Calculated properties

monoclinic YSbF8 [P21, monoclinic], spin-restricted / r2SCAN+rVV10 / crystallographic density D_x 3.68 g/cc / cohesive energy 4.68 eV/atom